Computed values

| Formula | Space group | Case | Theory | Remark | Result |
|---|---|---|---|---|---|
| RbNbO3 | Cmcm | - | r2SCANh | - | high-frequency dielectric constant ε_∞ 2.96; minimum optical phonon frequency at q = 0 -53 cm-1; maximum zone-center phonon frequency with LO-TO splitting 941 cm-1 |
| monoclinic Cs4ZnH6 | Cm, No. 8 | - | r2SCAN+rVV10 | - | atomic volume 25.4 Å³ per atom |
| amorphous La40O60 (at.%) | - | point defect Ti_i, mean over sites | hybrid DFT (HSE06) | this method missed its lab check; a learned potential made the glass | E_vert(+3→+4) referenced to the valence band maximum 1.85 eV; unrelaxed charge transition level, energy below E_CBM, +3 → +4 in the +3 geometry 2.92 eV; E_vert(+1→+2) referenced to the valence band maximum 3.08 eV; unrelaxed charge transition level, energy below E_CBM, +1 → +2 in the +1 geometry 1.70 eV |
| orthorhombic Rb2CuBr2Cl2 | Cmce, No. 64 | at 300 K | r2SCAN+rVV10 | - | cubic-to-harmonic force ratio in percent at classical thermal displacements 26; four-phonon percentage of the total scattering rate of heat-carrying phonons 18; off-diagonal contribution to lattice thermal conductivity in percent 15 |
| inverse perovskite Sc3InN | - | - | the RPA on formation and cohesion (on r2SCAN's orbitals) | from fcc In | random-phase-approximation (RPA) formation energy -1.16 eV per atom |
| orthorhombic TiCoSn | Pnma, No. 62 | point defect Pb_Sn, 1 in 8 | HISS | - | D(E) averaged from about 0.4 eV below to about 0.4 eV above E_F 0.336 states/eV per atom |
| tetragonal LiThPdGe2 | I-4m2, No. 119 | - | DFT (r2SCAN) | - | DOS at E_F 0.25 per eV per atom |
| Ruddlesden-Popper Ba2ZrO4 | - | - | WC | - | onset of the high-absorption region (α ≥ 10/μm) 4.184 eV; optical reflectivity at a wavelength of 589 nm 14.88 %; index of refraction at 589 nm 2.256; Im(ñ) at 589 nm 0.000; index of refraction at 193 nm 2.127; Im(ñ) at 193 nm 1.097 |
| hexagonal ordered Si0.5Ge0.5 | P-6m2, No. 187 | +0.75% biaxial strain in the (10-10) plane | DFT (PBEsol) | doubtful: the gap is so narrow that the bands may be inverted | directional harmonic mean hole mass ⟨1/m_h*⟩⁻¹ 0.167 m_e |
| tetragonal BaLa2Cr2O7 | I4/mmm, No. 139 | - | DFT (r2SCAN) | - | Néel temperature T_N 178 K; mean-field critical temperature 376 K; Weiss temperature -394 K; width of the magnon spectrum 66 meV; highest magnon speed 23 km s⁻¹ |
| Ca2PdAuP2 | P-6m2 | - | DFT (r2SCAN) | - | elastic shear modulus 38.0 GPa; Young's modulus E 98.9 GPa; negative ratio of transverse to axial strain 0.30; crystallographic density D_x 6.05 g/cm^3; K 76.3 GPa; A^U 0.57 |
| tetragonal CH3LaO7S | P4_3, No. 78 | - | hybrid DFT (HSE06) | - | theoretical band gap 6.50 eV |
| Th6Mn23-type Zr6Fe23 | Fm-3m | - | DFT (r2SCAN) | - | ΔE_f -0.13 eV per atom |
| monoclinic TlCdGeBr5 | C2/c, No. 15 | - | r2SCAN+rVV10 | - | closest Cd–Br contact distance 2.60 Å; closest Ge–Br contact distance 2.72 Å; closest Tl–Br contact distance 3.23 Å |
| tetragonal KSrF4 | I4_1/amd, No. 141 | - | DFT (r2SCAN) | - | modulus of the strontium nuclear quadrupole coupling e²Qq/h 36.6 MHz; highest ν_NQR(Sr) 6.09 MHz; EFG V_zz (F) 12.0 ×10²¹ V/m²; F-site field-gradient asymmetry parameter 0.05 |
| orthorhombic K2LiMnBr5 | Cmc2_1, No. 36 | - | hybrid DFT (HSE06) | - | theoretical band gap 4.97 eV |
| hexagonal Ba4RhCuZn2 | P-6m2, No. 187 | - | r2SCAN+rVV10 | - | ρλ figure of merit along the worst transport axis 40.4 ×10⁻¹⁶ Ω m² |
| trigonal K3Nb3O6(BO3)2 | P31m, No. 157 | mobile electrons | r2SCAN with spin–orbit coupling | - | 900 K Seebeck coefficient when doped to 1e+18 carriers per cubic centimeter -658 uV/K; 900 K Seebeck coefficient when doped to 1e+19 carriers per cubic centimeter -461 uV/K; 900 K Seebeck coefficient when doped to 1e+20 carriers per cubic centimeter -272 uV/K; 900 K Seebeck coefficient when doped to 1e+21 carriers per cubic centimeter -122 uV/K |
| TiV2Ga | Cmcm | - | DFT (r2SCAN) | - | modulus of the gallium nuclear quadrupole coupling e²Qq/h 30.6 MHz; highest ν_NQR(Ga) 15.3 MHz |
| tetragonal Ca2ScPt7P3 | I-4m2, No. 119 | - | r2SCAN+SOC | - | D(E) averaged from about 0.4 eV below to about 0.4 eV above E_F 0.295 states/eV per atom |
| monoclinic ordered Na3GaAs1.5P0.5 | Cm, No. 8 | on the lattice of Na6Al2As3P | DFT (r2SCAN) | - | static relative permittivity 17.0 |
| trigonal Hf2W3CN4 | P3m1, No. 156 | - | DFT (r2SCAN) | - | resistivity ρ at 300 K 54.9 μΩ-cm |
| rhombohedral AcBrClF | R3m, No. 160 | at 300 K | r2SCAN+rVV10 | - | lattice component of thermal conductivity (κ_l) 2.5 W/m·K; monoisotopic lattice thermal conductivity 2.5 W/m·K; lattice thermal conductivity of a polycrystal with 100 nm grains 1.8 W/m·K; thermal diffusivity due to phonons 1.7 mm²/s; constant-volume heat capacity 1.45 MJ/(m³ K); heat-capacity-weighted anharmonic phonon linewidth as a percentage of frequency 2.5 |
| NiCrSb2 | P63/mmc | - | LDA+SOC | not the ground state | magnetic moment per atom 0.76 μ_B/atom |